Calculated properties

According to DFT-PBEsol, Ba2SiSSe3 in P21/m has a calculated width of the largest electronic gap close to E_F of 2.276 eV and a calculated HOMO-LUMO gap of 2.276 eV.

At the DFT-PBEsol level, Cd on the Bi site (Cd_Bi) in InBiCu2Se4 in I-42m (substituted fraction x = 1/4) shows a calculated width of the largest electronic gap close to E_F of 0.556 eV and a calculated HOMO-LUMO gap of 0.000 eV.

At the GW (G0W0@r2SCAN) level, Al5As2Sb3 in R3m shows a calculated width of the largest electronic gap close to E_F of 1.383 eV and a calculated HOMO-LUMO gap of 1.383 eV.

According to LC-ωPBE, a neutral As antisite on the Al site (As_Al) (site 2 of 2) in Al3In2P2As3 in C2 (supercell of 30 atoms) has a calculated width of the largest electronic gap close to E_F of 4.660 eV and a calculated HOMO-LUMO gap of 4.660 eV.

According to DFT (r2SCAN), Cl substituting for Te (site 1 of 3) in MgCd5Te6 in P-4m2 (1 in 12) has a calculated width of the largest electronic gap close to E_F of 1.135 eV and a calculated HOMO-LUMO gap of 0.000 eV.

At the DFT-PBEsol level, TiHfPb2O6 in Cm shows a calculated width of the largest electronic gap close to E_F of 2.714 eV and a calculated HOMO-LUMO gap of 2.714 eV.

According to hybrid DFT (HSE06), S on the F site (S_F) in HgGeF6 in R-3 (substituted fraction x = 1/24) has a calculated width of the largest electronic gap close to E_F of 2.751 eV, a calculated HOMO-LUMO gap of 2.751 eV, a net spin magnetisation per cell of 1 μB and a largest atomic spin magnetic moment of 0.689 μB.

At the DD-PBE0 level, BiAuOSe in P21 shows a calculated width of the largest electronic gap close to E_F of 1.301 eV and a calculated HOMO-LUMO gap of 1.301 eV.

According to DSH, Zn4CdMg3O8 in C2 has a calculated width of the largest electronic gap close to E_F of 4.748 eV and a calculated HOMO-LUMO gap of 4.748 eV.

At the evGW0@r2SCAN level, Se on the Ge site (Se_Ge) in MgGeAs2 (magnesium germanium diarsenide) in I-42d (substituted fraction x = 1/8) shows a calculated width of the largest electronic gap close to E_F of 0.668 eV and a calculated HOMO-LUMO gap of 0.668 eV.

According to hybrid DFT (HSE06), a neutral Ru antisite on the Fe site (Ru_Fe) in FeRuP4 in P2/m (supercell of 24 atoms) has a calculated width of the largest electronic gap close to E_F of 1.051 eV and a calculated HOMO-LUMO gap of 1.051 eV.

According to hybrid DFT (HSE06), Ca on the Nb site (Ca_Nb) in ferroelectric lithium metaniobate (substituted fraction x = 1/8) (remark: doubtful) has a calculated width of the largest electronic gap close to E_F of 2.482 eV. When undoped LiNbO3 (trigonal, R3c) is measured, the band gap is 4.2 eV (single crystal).